SmNiO3 (Pnma) was studied in r2SCAN+U (remark: 4f levels left out), where its total moment (4f moments not included) equals 1 μB per formula unit and its magnetisation excluding the 4f contribution equals 0.21 T. Zn2GeSiAs4 (I-4) was studied in DFT (r2SCAN), where its average atomic basin volume of zinc from Bader analysis equals 15.8 Å^3, its average atomic basin volume of germanium from Bader analysis equals 19.1 Å^3, its average atomic basin volume of silicon from Bader analysis equals 13.8 Å^3 and its average atomic basin volume of arsenic from Bader analysis equals 27.9 Å^3. Within hybrid DFT (HSE06), the Be_{Al}–V_{Al} complex in aluminium arsenide (AlAs) (remark: Be_Al–v_Al can rearrange into a lower defect) is found to have a metastable trap level E_t − E_v (-/2-) of 0.97 eV and a metastable trap depth E_c − E_t (-/2-) of 1.12 eV. Within r2SCAN+U, perovskite thallium nickelate is found to have an effective valence band density of states (300 K) of 1.5e+19 cm⁻³, an E(VB) − E(VB−1) in the spin channel of the valence-band maximum of 0.04 eV and an absolute VBM↑–VBM↓ separation of 0.58 eV. Cu3TaSe2S2 (Cmm2) was studied in DFT (r2SCAN), where its C11 equals 81.0 GPa, its C12 equals 31.4 GPa, its C13 equals 16.2 GPa, its C22 equals 70.0 GPa, its C23 equals 15.7 GPa and its C33 equals 88.2 GPa. Mg4Sn2STe5 (P3m1) was studied in DFT (r2SCAN), where its V/N equals 27.1 Å^3/atom. Within r2SCAN+rVV10, CsAs (P-62m) is found to have an average atomic basin volume of cesium from Bader analysis of 37.5 Å^3 and an average atomic basin volume of arsenic from Bader analysis of 36.7 Å^3. Within r2SCAN+U, Rb2UBrCl6 (P1) is found to have a ΔE_f of -1.96 eV per atom.